DFT results

Within r2SCAN, NaClF2 (space group C2/m) is found to have a density of 2.48 g/cm^3 and a cohesive energy of 2.77 eV atom⁻¹.